We ran r2SCAN+rVV10 on C2H5FeN2O3S (C2/c) and found that its net moment per formula unit is 0.00 μB. We ran r²SCAN on MgMnN2 (R-3m) and found that its net magnetic moment is 0.00 μB per formula unit. We ran r²SCAN on the Zr-Pd-Au compound Zr$_2$Pd$_2$Au (#139) and found that its total magnetic moment per formula unit is 0.00 μB. When the Mn-Co-Pd compound MnCo$_2$Pd (#156) is calculated with HSEsol (remark: another spin order may be lower), the total spin moment is 8.42 μB/formula unit. We ran r²SCAN on the lithium manganese antimonide LiMn$_6$Sb$_6$ (#189) and found that its total spin moment is 23.06 μB/formula unit. When the Ho-Sc-Mg compound HoScMg (#62) is calculated with PBEsol (remark: 4f moments left out), the total magnetic moment per formula unit is 0.00 Bohr magnetons. When LuY3C4Cl4 (Cm) is calculated with r2SCAN+rVV10, the magnetic moment is 0.00 μB per formula unit. We ran mBJ on CdCl2-type cobalt dichloride (remark: other calculations of this phase find no net moment) and found that its net moment per formula unit is 3.0 μB. When the beryllium telluride BeTe$_2$ (#113) is calculated with rev-vdW-DF2, the total spin moment per formula unit is 0.00 μB. We ran r2SCAN+rVV10 on Sc$_4$AsS$_4$ (#166) and found that its net magnetic moment is 0.00 μB/formula unit. When zinc silicate phase III is calculated with r²SCAN, the total magnetic moment is 0.00 μB/formula unit. We ran r²SCAN on the La-In compound La$_8$In (#139) and found that its total spin moment is 0.24 μB per formula unit.